Calculated properties

According to r2SCAN+rVV10, Ca4PdO6 (R-3c) has a M<sub>tot</sub> per f.u. of 0.00 μB.
According to OFR2, cubic Co<sub>2</sub>U (Fd-3m, no. 227) has a magnetic moment of 0.00 μB per formula unit.
According to r2SCAN, monoclinic Co<sub>2</sub>IrLa (C2/m, no. 12) (remark: another spin order may be lower) has a net moment of 3.25 μB/formula unit.
At the r2SCAN+D4 level, tetragonal scandium oxyiodide (P4/nmm, no. 129) shows a magnetic moment of 0.00 μB per formula unit.